First-principles data

compound; space group; functional; modulus of rigidity [GPa]; elastic modulus (E) [GPa]; ν; density [g/cm^3]; bulk modulus of elasticity [GPa]; universal anisotropy index A^U
Mo1 Nb9 O25; C2, no. 5; r2SCAN+U; 67.1; 177; 0.32; 4.58; 159; 1.1
Ga3 Ru1 Sc2; R-3m, no. 166; r2SCAN; 72.0; 181; 0.26; 6.66; 125; 0.37
ordered In0.5Al0.5F3; P-31c, no. 163; r2SCAN; 40.8; 95.0; 0.16; 4.42; 44.5; 1.3
C13H14ClN5; P-1; r2SCAN+rVV10; 5.7; 14.8; 0.31; 1.55; 11.8; 3.4